Calculated properties

compound, space group, method, remark, result
MgV2O5, Cmcm, PBEsol, -, conventional cell volume 347.4 Å³; number of atoms in the cell 32
HfTaVC2, C2, MS-B86bl, -, volume of the unit cell (Z = 2) 129.8 Å³
Ag2AuIn, F-43m, r²SCAN, -, conventional cell volume 294.8 Å³; number of atoms in the cell 16; volume per atom 18.43 Å³
Cd3SeTe2, P-3m1, revTPSS, -, unit cell volume (Z = 1) 156.0 Å³
W2VSnS8, Imm2, rVV10, -, unit cell volume 471.6 Å³; number of atoms in the cell 24
Ir2Pt4InSn, P4/mmm, PBEsol, -, unit cell volume (Z = 1) 125.6 Å³
SrCaU2O8, R-3m, PBE0, -, unit-cell volume (hexagonal axes) 470.2 Å³; number of atoms in the cell 36
CsRbNa2Zn2S4, C2, PBEsol, -, unit-cell volume 509.1 Å³; number of formula units Z 2
PtCoO2, R-3m, CHGNet 0.3.0 (machine-learned potential), -, "cell volume (hexagonal axes, 12 atoms) 128.9 Å³"
Rb2CaF4, I4/mmm, r2SCAN+rVV10, -, volume of the unit cell 268.9 Å³; number of formula units Z 2
V6N, P-31m, HSE06, -, volume of the conventional unit cell 84.88 Å³; number of formula units Z 1; volume per atom 12.13 Å³
NiZr, P21/m, EAM (force field), doubtful: it relaxed to a cell whose proportions differ from the given one's by over 8%, volume of the conventional unit cell (4 atoms) 63.36 Å³; volume per atom 15.84 Å³